Simulation summary

r2SCAN run on tetragonal PdZr2H2 (#139), (101)-oriented surface, terminated by Pd over H finished: work function = 4.19 eV
r2SCAN+rVV10 run on Sc6Bi5Te (C2/m), (010) surface, ending in Sc2Bi2 over Sc2Bi2 finished: work function = 3.97 eV
BEEF-vdW run on Ni4Au3 (I4/mmm), (100) surface, 5.5 Å film finished: work function = 5.01 eV
r2SCAN+rVV10 run on NaYbP2S6 (P-1), (001) surface, ending in S over S and NaYb finished: work function = 5.08 eV
r2SCAN run on tetragonal CuPdSc2 (#123), (100)-oriented surface, terminated by 2 Sc over PdCu finished: work function = 3.48 eV
r2SCAN run on Ti2C (P42/mnm), (110) surface finished: work function = 3.48 eV
PBEsol run on monoclinic InAgTi (#12), (100)-oriented surface, film 14.3 angstroms in thickness finished: work function = 4.16 eV
r2SCAN run on monoclinic Pt4BaAs6 (#15), (11-1)-oriented surface, terminated by a half-occupied layer of Ba over As finished: work function = 4.06 eV
r2SCAN run on orthorhombic CoFeZr (#74), (031)-oriented surface finished: work function = 3.81 eV
r2SCAN run on orthorhombic FeHfSi2 (#71), (010)-oriented surface, terminated by Si over Hf2Fe3 finished: work function = 4.77 eV
r2SCAN run on monoclinic Pd2La5O12 (#12), (100)-oriented surface, terminated by LaPd2O4 over 4 O finished: work function = 4.06 eV
r2SCAN run on rhombohedral GaCr (#166), (02-21)-oriented surface, terminated by 2 Ga over 2 Cr finished: work function = 4.11 eV